First-principles data

We ran DFT-LDA on Y3Au2Al3 in P31m and found that its density of states within about 0.4 eV of the Fermi level is 0.661 states/eV per atom. When Mg_Zn (10-fold site) in LaNi4Zn8 in C2/m (1/16 substitution) is calculated with vdW-DF2, the density of states within about 0.4 eV of the Fermi level is 0.558 states/eV per atom.